At the HSE06+D3 level, PbZrS3 in Pnma shows a total spin moment per formula unit of 0.00 μB. According to r2SCAN+rVV10, SrAg2As2 in I4/mmm has a total spin moment per formula unit of 0.00 μB. At the hybrid DFT (HSE06) level, AuIn3O6 in P-1 shows a total spin moment per formula unit of 0.00 μB. At the r2SCANh level, Sr5Ta4O15 in P-3c1 shows a total spin moment per formula unit of 0.00 μB. According to DFT (PBE), La2Ni9B6 in R-3m has a total spin moment per formula unit of 0.00 μB. According to DFT (PBE), Sr2MgReS6 in I4/m (remark: another spin order may be lower) has a total spin moment per formula unit of 0.79 μB. According to r2SCAN+rVV10, CdGa2Te4 in P-42m has a total spin moment per formula unit of 0.00 μB. According to DFT (r2SCAN), Ce3O in P4/nmm has a total spin moment per formula unit of 0.00 μB. According to DFT (r2SCAN), Hf4Fe4Ge7 in I4/mmm has a total spin moment per formula unit of 0.00 μB. At the DFT (r2SCAN) level, InMoO4 in Cmmm (remark: the magnetic order is undecided) shows a total spin moment per formula unit of 1.00 μB. According to DFT (r2SCAN), RaRhCuH6 in P21/c has a total spin moment per formula unit of 0.00 μB. According to DFT (r2SCAN), Al2MnCu in P4/mmm (remark: other calculations of this phase find no net moment) has a total spin moment per formula unit of 2.77 μB. At the optPBE-vdW level, CoNi2In2 in P3m1 (remark: another spin order may be lower) shows a total spin moment per formula unit of 1.28 μB. According to r2SCAN+rVV10, Rb2Te3 in Pnma has a total spin moment per formula unit of 0.00 μB. At the DFT (PBE) level, VPtP in Pnma shows a total spin moment per formula unit of 0.00 μB. At the DFT (r2SCAN) level, Fe2PdSn in F-43m shows a total spin moment per formula unit of 5.58 μB. At the r2SCAN+U level, Sr2NiPaO6 in C2/m shows a total spin moment per formula unit of 1.0 μB. According to DFT (r2SCAN), CaSc2O4 in Fd-3m has a total spin moment per formula unit of 0.00 μB. At the r2SCAN+rVV10 level, PbVO3(OH) in Pc shows a total spin moment per formula unit of 0.00 μB. According to TM, Mn3Cu2Cd3 in Immm (remark: another spin order may be lower) has a total spin moment per formula unit of 11.54 μB. According to DFT (r2SCAN), Mg6CuPb2 in P-62m has a total spin moment per formula unit of 0.00 μB. According to DFT (r2SCAN), LuSbO4 in I41md has a total spin moment per formula unit of 0.00 μB. At the r2SCAN+rVV10 level, Na2HfSe3 in C2/m shows a total spin moment per formula unit of 0.00 μB. At the SCAN level, tetrataenite (FeNi) shows a total spin moment per formula unit of 3.53 μB. At the r2SCAN+D4 level, PtHf2N2Br4 in C2/m shows a total spin moment per formula unit of 0.00 μB. According to AM05, Fe12Co3Ni in Pm-3m (remark: another spin order may be lower) has a total spin moment per formula unit of 36.5 μB. According to DFT (PBE), LiPtAl2 in Fm-3m has a total spin moment per formula unit of 0.00 μB. According to r2SCAN+U, K2NiPdF6 in P4/m has a total spin moment per formula unit of 0.00 μB. At the r2SCAN+U+rVV10 level, LiMn5Cl12 in C2/m shows a total spin moment per formula unit of 24.00 μB. According to DFT (PBE), černýite (Cu2CdSnS4) has a total spin moment per formula unit of 0.00 μB. According to DFT (PBEsol), PbThSe in P4/nmm has a total spin moment per formula unit of 0.00 μB. According to r2SCAN+rVV10, RbN3 in C2/m has a total spin moment per formula unit of 0.00 μB.